Computed values

Q: What does DFT (LDA) give for K4NiP2S8 [P-1, no. 2]?
A: The cell volume is 351.2 Å³ and the number of formula units Z is 1.

Q: What does DFT-r2SCAN give for YZrGa [I4/mmm, no. 139]?
A: The volume of the unit cell is 285.0 Å³ and the number of formula units Z is 4.

Task: estimate the r²SCAN+rVV10 result for strontium orthostannate [P2_1/m, no. 11].
Answer: volume of the conventional unit cell (14 atoms) 244.4 Å³ and volume per atom 17.46 Å³

Task: estimate the DFT-r2SCAN result for Ta3Co2Au3 [P2/m, no. 10].
Answer: unit cell volume 512.3 Å³ and number of formula units Z 4

Task: estimate the rSCAN result for SnHg3S4 [P-43m, no. 215].
Answer: conventional cell volume 222.9 Å³, number of atoms in the cell 8 and volume per atom 27.86 Å³

Task: estimate the r²SCAN+D3(BJ) result for TiNb3Se8 [P-3m1, no. 164].
Answer: unit-cell volume (Z = 1) 263.0 Å³

Q: What does DFT (LDA) give for MgCd2Hg2Te5 [R3m, no. 160]?
A: The unit-cell volume (hexagonal axes) is 1008 Å³ and the number of atoms in the cell is 30.

Q: What does r²SCAN+U give for Ba2CuUO6 [I4/m, no. 87]?
A: The unit cell volume is 297.6 Å³, the number of formula units Z is 2 and the volume per atom is 14.88 Å³.

Q: What does PET-OMat-S (machine-learned potential) give for ZrWCB [R3m, no. 160]?
A: The cell volume (hexagonal axes, Z = 3) is 144.6 Å³.

Task: estimate the DFT-PBEsol result for Zn8Sn [I4/mmm, no. 139].
Answer: cell volume V (18 atoms) 281.5 Å³

Q: What does SCAN give for Ba2LiAg3In4 [P-4m2, no. 115]?
A: The conventional cell volume (10 atoms) is 265.7 Å³.

Task: estimate the MACE-MPA-0+D3(BJ) (machine-learned potential) result for LaY3O6 [Cm, no. 8].
Answer: volume of the unit cell (20 atoms) 285.2 Å³ and volume per atom 14.26 Å³

Task: estimate the DFT-HSE06 result for In5GaP4As2 [Cm, no. 8].
Answer: unit-cell volume (Z = 2) 615.0 Å³

Task: estimate the HSE06+D3 result for Sb4TeSe3Cl4 [P3m1, no. 156].
Answer: unit cell volume 361.3 Å³ and number of formula units Z 1

Task: estimate the rev-vdW-DF2 result for molybdenum trioxide [Cmcm, no. 63].
Answer: volume of the unit cell 203.6 Å³, number of formula units Z 4 and volume per atom 12.72 Å³

Task: estimate the DFT-PBEsol result for Hf3Zr2N5 [Immm, no. 71].
Answer: conventional cell volume 230.4 Å³ and number of atoms in the cell 20